Calculated properties

Task: estimate the DFT (r2SCAN) result for tetragonal Dy2PbO2 in I4/mmm (remark: 4f moments left out).
Answer: magnetic moment 0.00 μB/formula unit